Computed values

Formula & Space group & Theory & Remark & Result & experimental value \\
\hline
monoclinic Cu$_{2}$Fe$_{2}$Br$_{7}$ & No. 15 & r2SCAN+U+rVV10 & - & energy above hull (E$_{hull}$) 104 meV/atom; calculated density 4.14 g/cm^3 & - \\
RbK(O2)3 & C2/m & r²SCAN & - & energy above hull (E$_{hull}$) 0.0 meV/atom; atomization energy per atom 3.06 eV/atom; calculated density 2.56 g/cm^3 & - \\
K2PbUS4 & P2/m & r2SCAN+rVV10 & - & energy above hull (E$_{hull}$) 0.0 meV/atom; atomization energy per atom 4.39 eV/atom; calculated density 4.95 g/cm^3; ΔE$_{f}$ with SOC -1.449 eV/atom & - \\
monoclinic Rb$_{2}$Ag$_{2}$BaI$_{6}$ & No. 12 & r2SCAN+rVV10 & - & energy above hull (E$_{hull}$) 97 meV/atom; atomization energy per atom 2.93 eV/atom; calculated density 4.25 g/cm^3; ΔE$_{f}$ with SOC -1.192 eV/atom & - \\
Cs2LiIrH6 & P-3m1 & r²SCAN & - & energy above hull (E$_{hull}$) 0.0 meV/atom; atomization energy per atom 2.94 eV/atom; calculated density 4.65 g/cm^3; ΔE$_{f}$ with SOC -0.529 eV/atom & - \\
tetragonal Ba$_{2}$Tb$_{2}$Cu$_{2}$Ti$_{2}$O$_{11}$ & No. 123 & r²SCAN & 4f levels left out & energy above hull (E$_{hull}$) 38 meV/atom; calculated density 6.99 g/cm^3; total mag. moment w/o 4f contribution 0.00 μB per formula unit & - \\
C5H11Cl2O3V & P-1 & r2SCAN+rVV10 & - & energy above hull (E$_{hull}$) 144 meV/atom; atomization energy per atom 4.29 eV/atom; calculated density 1.81 g/cm^3 & - \\
monoclinic MgNbO$_{3}$F & No. 12 & r²SCAN & - & energy above hull (E$_{hull}$) 49 meV/atom; atomization energy per atom 6.08 eV/atom; calculated density 3.87 g/cm^3 & - \\
orthorhombic MoO$_{3}$ & No. 62 & r²SCAN & - & energy above hull (E$_{hull}$) 0.0 meV/atom; atomization energy per atom 5.61 eV/atom; calculated density 4.33 g/cm^3 & cohesive energy 2136 kJ/mol (orthorhombic, atomization energy at 0 K), density 4.69 g/cm³ (orthorhombic) \\
orthorhombic Na$_{2}$MgI$_{2}$Br$_{2}$ & No. 65 & r2SCAN+rVV10 & - & energy above hull (E$_{hull}$) 24 meV/atom; atomization energy per atom 2.97 eV/atom; calculated density 3.75 g/cm^3; ΔE$_{f}$ with SOC -1.540 eV/atom & - \\
FeAlO2Cl2 & Pmm2 & r2SCAN+U+rVV10 & - & energy above hull (E$_{hull}$) 90 meV/atom; calculated density 3.31 g/cm^3 & - \\
C16H15N3O5 & P-1 & r2SCAN+rVV10 & - & energy above hull (E$_{hull}$) 320 meV/atom; atomization energy per atom 4.97 eV/atom; calculated density 1.49 g/cm^3 & - \\
orthorhombic RbCuCl$_{3}$ & No. 60 & r2SCAN+U+rVV10 & - & energy above hull (E$_{hull}$) 0.0 meV/atom; calculated density 3.43 g/cm^3 & - \\
BaCoCr2O8 & C2/m & r2SCAN+U & - & energy above hull (E$_{hull}$) 13 meV/atom; calculated density 3.86 g/cm^3 & - \\
monoclinic NaBa$_{4}$B$_{10}$O$_{18}$ClF$_{2}$ & No. 14 & r²SCAN & - & energy above hull (E$_{hull}$) 0.0 meV/atom; atomization energy per atom 6.40 eV/atom; calculated density 3.91 g/cm^3 & - \\
tetragonal CaCu$_{2}$GeS$_{4}$ & No. 121 & r²SCAN & - & energy above hull (E$_{hull}$) 65 meV/atom; atomization energy per atom 4.06 eV/atom; calculated density 3.74 g/cm^3 & - \\
GdYScSbO7 & Imma & r²SCAN & - & energy above hull (E$_{hull}$) 0.0 meV/atom; atomization energy per atom 6.35 eV/atom; calculated density 6.22 g/cm^3; ΔE$_{f}$ with SOC -3.199 eV/atom & - \\
CuPt-ordered In$_{0.5}$Ga$_{0.5}$As & - & r2SCAN+rVV10 & - & energy above hull (E$_{hull}$) 34 meV/atom; atomization energy per atom 3.32 eV/atom; calculated density 5.49 g/cm^3 & - \\
orthorhombic NaSb$_{3}$O$_{4}$Br$_{2}$ & No. 38 & r²SCAN & - & energy above hull (E$_{hull}$) 30 meV/atom; atomization energy per atom 3.66 eV/atom; calculated density 5.60 g/cm^3; ΔE$_{f}$ with SOC -1.373 eV/atom & - \\
monoclinic Cs$_{2}$PuO$_{2}$F$_{4}$ & No. 12 & r2SCAN+U & - & energy above hull (E$_{hull}$) 0.0 meV/atom; calculated density 5.63 g/cm^3 & - \\
orthorhombic RbAg$_{2}$Br$_{3}$ & No. 63 & r2SCAN+rVV10 & - & energy above hull (E$_{hull}$) 40 meV/atom; atomization energy per atom 2.85 eV/atom; calculated density 4.75 g/cm^3 & - \\
orthorhombic K$_{2}$Li$_{4}$BiSb & No. 25 & r2SCAN+rVV10 & - & energy above hull (E$_{hull}$) 1 meV/atom; atomization energy per atom 2.35 eV/atom; calculated density 3.27 g/cm^3; ΔE$_{f}$ with SOC -0.633 eV/atom & - \\
orthorhombic Na$_{3}$TlAs$_{2}$ & No. 72 & r2SCAN+rVV10 & - & energy above hull (E$_{hull}$) 55 meV/atom; atomization energy per atom 2.36 eV/atom; calculated density 4.15 g/cm^3; ΔE$_{f}$ with SOC -0.387 eV/atom & - \\
monoclinic LiAgBi$_{2}$S$_{4}$ & No. 10 & r²SCAN & - & energy above hull (E$_{hull}$) 8 meV/atom; atomization energy per atom 3.18 eV/atom; calculated density 6.23 g/cm^3; ΔE$_{f}$ with SOC -0.493 eV/atom & - \\